First-principles data

Formula, Space group, Method, Result
Sr2SiTe2S2, P21/m, r2SCAN+rVV10, elastic stiffness constant C46 -1.3 GPa
BaSr(SO3)2, C2/c, r²SCAN, elastic stiffness constant C44 21.2 GPa; elastic stiffness constant C55 17.5 GPa; elastic stiffness constant C66 31.5 GPa; elastic stiffness constant C15 9.5 GPa; elastic stiffness constant C25 -5.3 GPa; elastic stiffness constant C35 13.2 GPa
MnIr5, Amm2, r²SCAN, elastic stiffness constant C11 561 GPa; elastic stiffness constant C12 193 GPa; elastic stiffness constant C13 205 GPa; elastic stiffness constant C22 584 GPa; elastic stiffness constant C23 181 GPa; elastic stiffness constant C33 529 GPa
Au2CuTa, P4/mmm, r²SCAN, elastic stiffness constant C11 242 GPa; elastic stiffness constant C12 140 GPa; elastic stiffness constant C13 170 GPa; elastic stiffness constant C33 199 GPa; elastic stiffness constant C44 101 GPa; elastic stiffness constant C66 54.1 GPa
Zr6MnIn2, P-62m, r²SCAN, elastic stiffness constant C11 143 GPa; elastic stiffness constant C12 62.8 GPa; elastic stiffness constant C13 65.2 GPa; elastic stiffness constant C33 124 GPa; elastic stiffness constant C44 50.7 GPa
CuCdCl4·4H2O, P-1, r2SCAN+rVV10, elastic stiffness constant C45 -0.7 GPa; elastic stiffness constant C46 0.5 GPa; elastic stiffness constant C56 0.2 GPa
InPd3Sb2, Cmcm, r²SCAN, elastic stiffness constant C44 60.4 GPa; elastic stiffness constant C55 55.0 GPa; elastic stiffness constant C66 16.2 GPa
C6H10Cu4I4N8S2, P-1, r2SCAN+rVV10, elastic stiffness constant C11 50.9 GPa; elastic stiffness constant C12 10.0 GPa; elastic stiffness constant C13 12.7 GPa; elastic stiffness constant C22 18.3 GPa; elastic stiffness constant C23 13.5 GPa; elastic stiffness constant C33 26.2 GPa